With DFT-HSE06, we obtain for BiLaNa2Te3S (Pm, monoclinic) (remark: doubtful: it includes the strain energy of another functional's geometry) an energy of mixing ΔE_mix (reference states: Na2LaBiTe4 and Na2LaBiS4, both in space group P2/m) of 2.905 meV per atom.